Calculated properties

crystal; symmetry; theory; hole mass in the heaviest direction [m_e]; hole density of states mass [m_e]; effective density of valence states at 300 K [per cm³]; experimental value
hexagonal-diamond Ge; -; HSE06 + SOC; 0.59; 0.18; 2e+18; Ge (Fd-3m): hole mass = 0.28 m_e (298 K)
LiO2; P21/c; hybrid DFT (HSE06); 10; 3.4; 1.6e+20; -